GGA-PBEsol predicts that B1 Cu1 Si1 in P6₃/mmc has a conventional cell volume (Z = 2) of 69.88 Å³ and a volume per atom of 11.65 Å³.